Simulation summary

| compound | space group | case | theory | remark | result |
|---|---|---|---|---|---|
| amorphous HfO2/InP | - | - | r2SCAN with hybrid band edges, after melting in r2SCAN | this method failed its lab check | electron barrier 2.602 eV; hole barrier 2.302 eV |
| SnB4S7 | Pmn2_1 | - | r2SCAN | - | elastic constant (C44) 42.0 GPa; elastic constant (C55) 51.0 GPa; elastic constant (C66) 59.1 GPa |
| AuCsO | Cmcm | - | PBEsol | doubtful | hole mass (harmonic mean over directions) 1.849 m_e |
| LiCd2Se2O7H | P2_1/c | - | r2SCAN | - | formation energy -1.3 eV per atom |
| W16TaSc15N48 | P1 | - | r2SCAN | - | density 8.02 g/cm³; cohesive energy 6.40 eV/atom; states at Fermi level 0.20 per eV per atom |
| SnNb4B3 | P6_3/mmc | - | r2SCAN | - | electrons per atom (filled shells, B 2p) 2.4; band centre from the Fermi level (filled shells, B 2p) -2.93 eV |
| In6TeO12 | R-3 | electrons as charge carriers | HSE06+SOC | - | Seebeck coefficient at 900 K (doping 1e+18 per cm³) -447 μV/K; Seebeck coefficient at 900 K (doping 1e+19 per cm³) -254 μV/K; Seebeck coefficient at 900 K (doping 1e+20 per cm³) -95 μV/K |
| Cs2TeI6 | Fm-3m | - | PBE0 | - | computed least direct gap 2.93 eV |
| HfRuSn | Pnma | - | r2SCAN | - | plasma frequency 1.18 eV; rms Fermi velocity 2.41 ×10⁵ m/s; resistivity times mean free path 96.7 ×10⁻¹⁶ Ω m²; lowest plasma frequency 1.01 eV; highest plasma frequency 1.29 eV; resistivity times mean free path along best axis 87.1 ×10⁻¹⁶ Ω m² |
| ZnKRbSe | F-43m | on the lattice of RbKZnTe | PBEsol | - | bulk modulus 10 GPa |
| Sc4AsSb2Bi | P2/m | at 1.5 GPa | PBEsol | - | computed band gap 0.0 eV |
| Tl5I2Br3 | C2/m | - | HSE06 | - | computed least direct gap 2.59 eV; computed band gap with spin-orbit coupling 2.33 eV; computed least direct gap with spin-orbit coupling 2.33 eV |